Calculated properties

r²SCAN run on TiAgIn (space group Cmcm) finished: G = 40.6 GPa, Young's modulus = 107 GPa, Poisson coefficient = 0.32, mass density = 8.00 g/cm³, bulk modulus (K) = 98.5 GPa, universal anisotropy index (5G_V/GR + KV/KR − 6) = 0.55
r²SCAN run on Ca8Al (space group I4/mmm) finished: G = 12.5 GPa, Young's modulus = 31.3 GPa, Poisson coefficient = 0.25, mass density = 1.71 g/cm³, bulk modulus (K) = 20.7 GPa, universal anisotropy index (5G_V/GR + KV/KR − 6) = 2.2
r²SCAN run on orthorhombic BaCd4Al12Te3Se6S12 (space group No. 42) finished: G = 18 GPa, Young's modulus = 45 GPa
r2SCAN+U run on monoclinic CaMoO3 (space group No. 15) finished: G = 73.2 GPa, Young's modulus = 193 GPa, Poisson coefficient = 0.32, mass density = 5.02 g/cm³, bulk modulus (K) = 172 GPa, universal anisotropy index (5G_V/GR + KV/KR − 6) = 0.69; vs lab value: CaMoO3 (perovskite type, Pnma): density = 5.171 g/cm³ (X-ray cell volume)